Calculated properties

With GGA-PBEsol, we obtain for Re3Ir in I4/mmm a volume of the unit cell of 115.1 Å³, a number of atoms in the cell of 8 and a volume per atom of 14.39 Å³. Calculations on CsKWF₆ in No. 129 with WC yield a cell volume of 338.9 Å³ and a number of formula units Z of 2. Calculations on NiAs-type CrSb in No. 194 with r²SCAN yield a unit cell volume (4 atoms) of 83.52 Å³ and a volume per atom of 20.88 Å³. Calculations on In₂PSb in No. 160 with PW91 yield a cell volume (hexagonal axes) of 380.5 Å³ and a number of formula units Z of 3. Calculations on Li₂TiO₃ in No. 65 with SevenNet-0 (machine-learned potential) yield a unit-cell volume (Z = 2) of 114.5 Å³ and a volume per atom of 9.539 Å³. With r2SCAN+U, we obtain for Mn₃FeNb₈O₂₄ in No. 3 a cell volume of 422.6 Å³, a number of formula units Z of 1 and a volume per atom of 11.74 Å³. With LDA, we obtain for TiNb₂Ir₉ in No. 164 a conventional cell volume (12 atoms) of 170.4 Å³ and a volume per atom of 14.20 Å³. With LDA, we obtain for Hf₃C₂P in No. 164 a unit-cell volume (Z = 1) of 81.73 Å³. Calculations on In2SeS in P3m1 with rev-vdW-DF2 yield a unit cell volume of 131.0 Å³ and a number of formula units Z of 1. Calculations on ordered Sc₀.₅In₀.₅N in No. 164 with PET-MAD-S 1.6 (machine-learned potential) yield a unit cell volume of 142.9 Å³ and a number of atoms in the cell of 12. With PET-OMat-S (machine-learned potential), we obtain for In₄AlP₅ in No. 160 a volume of the conventional unit cell (hexagonal axes) of 757.2 Å³ and a number of formula units Z of 3. With GFN1-xTB (tight binding), we obtain for NbWSSe₃ in No. 156 (remark: doubtful: it relaxed to a cell whose proportions differ from the given one's by over 8%) a unit-cell volume (Z = 2) of 213.6 Å³. Calculations on LiTiPdGa in No. 216 with HSE yield a cell volume (16 atoms) of 224.8 Å³ and a volume per atom of 14.05 Å³. With SevenNet-0 (machine-learned potential), we obtain for Nb₂CAl MAX phase in No. 194 a unit cell volume (8 atoms) of 118.4 Å³. Calculations on TiGeSi in F222 with revPBE yield a unit cell volume (24 atoms) of 372.5 Å³. Calculations on fluorite TiO₂ with r²SCAN yield a unit cell volume of 110.8 Å³ and a number of formula units Z of 4. With PET-MAD-S 1.6 (machine-learned potential), we obtain for Pb2Cd2S3Se in R-3m a volume of the unit cell (hexagonal axes) of 572.9 Å³ and a number of formula units Z of 3. Calculations on Sc2Sn2O7 in Fd-3m with GGA-PBEsol yield a volume of the unit cell of 1032 Å³, a number of formula units Z of 8 and a volume per atom of 11.73 Å³. Calculations on Mg₃Cu₂In in No. 123 with HSE yield a unit cell volume (Z = 1) of 108.7 Å³ and a volume per atom of 18.12 Å³. Calculations on MoIr₂Si₂ in No. 164 with LDA yield a cell volume of 71.74 Å³ and a number of atoms in the cell of 5. With r²SCAN, we obtain for TaV₅C₆ in No. 12 a unit cell volume (Z = 2) of 223.9 Å³. Calculations on Zr₈N₂O₃ in No. 12 with GGA-PBEsol yield a cell volume (Z = 2) of 376.1 Å³. With CHGNet 0.3.0 (machine-learned potential), we obtain for Mn₂NiO₃ in No. 164 a unit-cell volume of 64.37 Å³ and a number of formula units Z of 1. Calculations on IrPSe in No. 198 with r2SCAN+rVV10 yield a cell volume of 196.6 Å³ and a number of formula units Z of 4.